Computed values

PBEsol, harmonic run on SrRh2Ge2 (#139), element: Ge finished: ω_upper/ω_lower for the first phonon band gap (PBEsol, 1 if none) = 1.26, PBEsol zero-point energy = 31.0 meV atom⁻¹, PBEsol vibrational entropy S_vib at 298 K = 166.0 J/(mol K), isochoric heat capacity at T = 298 K from harmonic lattice dynamics (DFT-PBEsol) = 117.5 J/(mol K), average Ge vibrational frequency (PBEsol) = 188 cm⁻¹, 1D u_rms (Ge, 298 K, PBEsol) = 0.075 Å